First-principles data

Compound; Space group; Method; Magnetic moment [μB per formula unit]
RbV2OSe2; P4/mmm; r²SCAN+rVV10; 0.00
chalcopyrite cadmium silicon arsenide; -; HSE06+D3; 0.00
CaGa4O7; C2/c; HSE; 0.00
Zn2CrN3; Cmc21; r²SCAN; 1.00
tetragonal ZrTiZn₂; P4/mmm; r²SCAN; 0.00
tetragonal CaZn₃Te₄; I-42m; HSE; 0.00
Sc3Zr5Co4Si8; Pm; GGA-PBEsol; 0.00
Zr3Pt3In2Sb; Imm2; r²SCAN; 0.00
La3Si2; P4/mbm; LAK; 0.68
cubic Cs₂B₆H₆; Fm-3m; r²SCAN; 0.00
monoclinic BaSr₄Te₅; C2/m; HSE; 0.00
orthorhombic TiMn₂Si₆; C222; r²SCAN; 0.00